Computed values

Pt2Ag3 (space group I4/mmm); mBEEF; volume of the unit cell (10 atoms) 160.5 Å³
FeRh4Ge3 (space group P4/mmm); PET-OMat-S (machine-learned potential); unit cell volume (8 atoms) 113.9 Å³; volume per atom 14.24 Å³
MgB2GeN4 (space group I-42m); r2SCAN; cell volume 135.7 Å³; number of atoms in the cell 16
Cu2IrZn (space group P4/mmm); HSE03; unit cell volume 51.52 Å³; number of formula units Z 1
NbMo (space group Imm2); PET-OMAD-S (machine-learned potential); unit cell volume (Z = 8) 261.2 Å³
Hf3Cu2Zn3 (space group P-62m); r2SCAN; conventional cell volume 133.4 Å³; number of formula units Z 1
LiNbIrAl (space group P-42m); HSEsol; cell volume 229.7 Å³; number of formula units Z 4; volume per atom 14.35 Å³
CoPd (space group Pmma); LDA; unit cell volume 49.38 Å³; number of formula units Z 2